DFT results

[r²SCAN+rVV10] Si0.58Ca0.33Zr0.09O1.67 glass (remark: a learned potential made the glass; this method failed its lab check; its conductivities tend to be low): harmonic Allen-Feldman heat conductivity at 300 K = 0.802 W/m-K, thermal diffusivity D at T = 300 K = 0.394 mm²/s
[r2SCAN] SrMg2Ag (Cmcm): real permittivity ε′ at 633 nm = -5.3, absorptive part ε2 of the complex permittivity for 633 nm light = 14
[r2SCAN] ordered Hf0.875Zr0.125O2 (P1) (remark: signs depend on the cell's orientation): Pockels coefficient r42 = -0.08 pm/V, Pockels coefficient r63 = -0.06 pm/V, Pockels coefficient r41 = -0.05 pm/V, Pockels coefficient r52 = -0.04 pm/V, Pockels coefficient r13 = 0.03 pm/V, Pockels coefficient r51 = 0.02 pm/V
[r2SCAN] NbPd6Tl (P4/mmm): V/N = 15.9 Å³/atom
[r2SCAN] Sc5Zr3 (Cmmm): CIELAB lightness L* = 78, color coordinate a* = 0.00, b* value = 2, CIELAB chroma = 2
[r²SCAN+rVV10] K3AgAl4O8 (P212121), (102) surface: surface energy = 1.32 J/m^2
[r2SCAN] Ti4Rh7Ge6 (Im-3m): Ge quadrupolar coupling magnitude = 4.54 MHz, maximum germanium nuclear quadrupole resonance (NQR) frequency = 0.757 MHz
[HSE06] Li2MgZnN2 (R3m), (11-20) surface, 3.5 Å slab: E_vac − E_VBM = 3.69 eV
[r²SCAN+rVV10] ordered Hg0.25Zn0.75Te (Pmn21): enthalpy of formation = -0.43 eV atom⁻¹
[HSE06] Y3Al4Ge2 (P31m), point defect N_i[0], 27-site supercell, all Δμ = 0 relative to the elemental phases (remark: doubtful: it includes the strain energy of another functional's geometry): E_form = -1.96 eV
[PBEsol] AlBiSe2 (C2/c): calculated band gap = 0.00 eV
[r2SCAN] FeCo2Ga (Fm-3m): lowest optical phonon frequency at Γ (imaginary shown as negative) = 225.6 cm^-1
[PBEsol] CaSiO3-walstromite, point defect Pd_Si (site 2 of 3), 1 out of 6 (remark: doubtful): calculated largest energy gap near the Fermi level = 1.657 eV
[r2SCAN] LiSr2AtO6 (C2/m): energy above the ground-state hull = 0.0 meV atom⁻¹, density ρ = 6.07 g/cm³, DFT+SOC formation energy = -1.771 eV atom⁻¹
[r2SCAN] BaZnSnSe4 (P31): density ρ = 4.90 g/cm³, ΔE vs. competing phases = -8 meV atom⁻¹, atomization energy per atom = 3.56 eV atom⁻¹ [experimental value: BaZnSnSe4 (orthorhombic): density = 5.081 g/cm³ (calculated from X-ray cell)]
[HSE06] Ca2Ag (I4/mmm), (100) surface, 9.2 Å slab: electron work function = 3.10 eV
[r2SCAN] Ba2Zn2Ga3 (C2/m): resistivity–mean free path product along the worst axis = 60.8 ×10⁻¹⁶ Ω m²
[r2SCAN] Ba4CoOs2O12 (R-3m), 189Os Mössbauer spectrum: Os isomer shift relative to a ¹⁸⁹Ir source = -1.71 mm/s
[r2SCAN] W7Co6 (R-3m): imaginary part of the dielectric constant due to interband transitions at 0.5 eV = 116, imaginary part of the dielectric constant due to interband transitions at 0.75 eV = 85, imaginary part of the dielectric constant due to interband transitions at 1 eV = 61, imaginary part of the dielectric constant due to interband transitions at 1.25 eV = 59, imaginary part of the dielectric constant due to interband transitions at 1.5 eV = 50, imaginary part of the dielectric constant due to interband transitions at 2 eV = 31
[r²SCAN shifted to the HSE06 gap] Ce2N2Se (P63/mmc): ordinary index no at 589 nm (E ⊥ c) = 4.36, nc(589 nm) = 4.45
[r²SCAN+rVV10] Sr2CdBiSb (Cmc21): Vzz at the Sb nucleus = 17.7 ×10²¹ V/m², EFG asymmetry parameter η at the Sb site = 0.79, Sb quadrupolar coupling magnitude = 232 MHz, maximum antimony nuclear quadrupole resonance (NQR) frequency = 63.5 MHz
[r²SCAN + SOC] C12H16Br2N2Na2O7S2 (C2), valence-band holes (remark: The holes are so heavy that they may hop rather than move in bands, which the calculation assumes): thermopower at 300 K for a doping level of 1e+18 cm⁻³ = 780 μV/K, thermopower at 300 K for a doping level of 1e+19 cm⁻³ = 581 μV/K, thermopower at 300 K for a doping level of 1e+20 cm⁻³ = 382 μV/K, thermopower at 300 K for a doping level of 1e+21 cm⁻³ = 175 μV/K
[r2SCAN] Li4P2S6 (P-3m1): bulk modulus B = 38 GPa
[r2SCAN] BaMgAu2Zn (C2): electronic DOS in a window of about ±0.4 eV centered on the Fermi energy = 0.443 states/eV per atom